Computed values

HfNiPt [P4/nmm] was studied in r2SCAN, where its absorptive part of the interband relative permittivity at 3 eV equals 15 and its absorptive part of the interband relative permittivity at 5 eV equals 8.3.
Within r2SCAN, Pd5HgSe [P4/mmm] is found to have an absorptive part of the interband relative permittivity at 0.5 eV of 31, an absorptive part of the interband relative permittivity at 0.75 eV of 65, an absorptive part of the interband relative permittivity at 1 eV of 62, an absorptive part of the interband relative permittivity at 1.25 eV of 43, an absorptive part of the interband relative permittivity at 1.5 eV of 36 and an absorptive part of the interband relative permittivity at 2 eV of 22.
Within r2SCAN, CsAuGa2 [Cmcm] is found to have an absorptive part of the interband relative permittivity at 3 eV of 11 and an absorptive part of the interband relative permittivity at 5 eV of 3.8.
Within r2SCAN, La2YNi2 [Cmmm, orthorhombic] is found to have an absorptive part of the interband relative permittivity at 0.5 eV of 62, an absorptive part of the interband relative permittivity at 0.75 eV of 53, an absorptive part of the interband relative permittivity at 1 eV of 43, an absorptive part of the interband relative permittivity at 1.25 eV of 34, an absorptive part of the interband relative permittivity at 1.5 eV of 29 and an absorptive part of the interband relative permittivity at 2 eV of 21.